TiMo3S2Te6 (space group Pm), Fe substituting for Mo (next to 2 S and 4 Te), 1 in 6
functional: DFT-HSE06
net spin moment of the cell: 1.823 μB
largest spin moment on one atom: 3.229 μB